Simulation summary

ordered Fe<sub>3</sub>Ga<sub>0.5</sub>In<sub>0.5</sub> (space group P4/mmm, tetragonal) was studied in DFT-PBEsol, where its mean atomic volume equals 12.4 Å³ per atom. Sc<sub>3</sub>AsTe<sub>3</sub> (space group P2<sub>1</sub>/m, monoclinic) (at 600 K) was studied in r2SCAN+rVV10, where its median free path of the heat carriers equals 20 nm, its median heat-carrier speed equals 1.8 km s⁻¹ and its median heat-carrier lifetime equals 11 ps.